Simulation summary

[r²SCAN] LaY2Al3 (space group P4/mmm): Re(ε) at 633 nm = -3.6, dielectric loss factor ε″ at 633 nm wavelength = 30
[r²SCAN+rVV10] C12H8F6O3 (space group P-1): mean atomic volume = 9.6 Å³/atom
[r²SCAN] intermetallic ZrPt (space group Pnma, no. 62): plasma frequency = 3.42 eV, Fermi velocity v_F (rms) = 3.65 ×10⁵ m/s, ρ_0λ product = 16.2 ×10⁻¹⁶ Ω m², ħω_p,min = 2.94 eV, plasma frequency along the direction where it is highest = 3.87 eV, product of bulk resistivity and mean free path (ρ_0λ) along the optimal axis = 13.2 ×10⁻¹⁶ Ω m²
[PET-OMat-S (machine-learned potential)] CsKCa2Bi2 (space group P4mm): bulk modulus = 15 GPa
[r²SCAN] ZrW (space group R-3m): formation enthalpy = -0.07 eV/atom
[r²SCAN+rVV10] C₄H₁₂F₁₀N₂Th₂ (space group P2₁/c, no. 14): hull distance = 47 meV per atom, cohesion energy = 4.86 eV/atom, volumetric mass density = 4.49 g/cm^3, SOC-corrected formation energy = -1.864 eV/atom
[GGA-PBEsol] intermetallic HgLaScCd (space group F4̄3m, no. 216) (remark: without LO-TO splitting): highest optical phonon frequency at Γ = 144 1/cm
[HSE] Mg2P2O7 (space group P42/ncm): calculated energy gap = 6.75 eV
[r²SCAN] CoNi3Rh3 (space group P63/m): V_zz(Co) = -0.55 ×10²¹ V/m², EFG asymmetry (Co) = 0.00, abs(C_Q) for Co = 5.55 MHz, highest ν_NQR(Co) = 1.19 MHz, V_zz(Ni) = 1.39 ×10²¹ V/m², EFG asymmetry (Ni) = 0.75
[r²SCAN+rVV10] scandium indium sulfide ScIn₃S₆ (space group R3, no. 146), (112̄0) surface plane (remark: about 0.6 eV less on a face of like energy; a learned potential puts a cut that couldn't be used 0.32 J/m² lower): surface electron affinity χ from a semilocal functional = 5.08 eV, surface ionisation potential from a semi-local functional = 6.97 eV
[r²SCAN+U] CaFeSiO4·H2O (space group Cc): calculated smallest direct gap = 2.71 eV
[HSE] Ca3MgBr8 (space group R-3m): calculated energy gap = 5.17 eV